PdAl4Si in R-3m
functional: r²SCAN
net moment: 0.00 μB/formula unit